1. K3RbSeTe4 in Imm2, orthorhombic: PBE unit-cell volume (Z = 4) 1563 Å³
2. NiAs-type barium oxide in P63/mmc, hexagonal: r²SCAN-L cell volume V 81.82 Å³, number of formula units Z 2